Computed values

Compound; Symmetry; Theory; Result
CaPdO3; Pnma; r2SCAN; "unit cell volume 228.6 Å³; number of atoms in the cell 20"
Ga₃PAsSb; #156; PBEsol; unit cell volume (Z = 1) 142.1 Å³
Ta₂WSi₂ (tantalum tungsten silicide); #127; r2SCAN; unit cell volume (Z = 2) 151.5 Å³
U2O3Br4; C2/m; r2SCAN+rVV10; unit cell volume (Z = 2) 511.4 Å³